First-principles data

formula, symmetry, functional, result
Gd2O3, P-4m2, GGA-PBEsol, volume of the conventional unit cell (Z = 1) 79.61 Å³; volume per atom 15.92 Å³
Ca4Au4AlCd, Pmmm, PET-OMat-S (machine-learned potential), volume of the conventional unit cell 244.1 Å³; number of atoms in the cell 10
rock-salt RaSe, Fm-3m, PET-MAD-S 1.6+D3(BJ) (machine-learned potential), volume of the conventional unit cell (8 atoms) 319.8 Å³
Li2ZnF4, Cmmm, rev-vdW-DF2, volume of the conventional unit cell 148.8 Å³; number of formula units Z 2
Be8GeSi2As2Se7, Pmm2, r²SCAN, volume of the conventional unit cell 360.8 Å³; number of formula units Z 1; volume per atom 18.04 Å³
SbB7N8, Amm2, GFN1-xTB (tight binding), volume of the conventional unit cell 336.5 Å³; number of formula units Z 2
HfO2, P3121, PET-OMat-S (machine-learned potential), volume of the conventional unit cell (9 atoms) 224.0 Å³
In2Al2PAs3, R3m, MACE-MPA-0 (machine-learned potential), volume of the conventional unit cell (hexagonal axes) 612.3 Å³; number of atoms in the cell 24